First-principles data

At the DFT (r2SCAN) level, hexagonal Th2Mn12P7 (P-6) shows a g(EF) of 0.52 per eV per atom.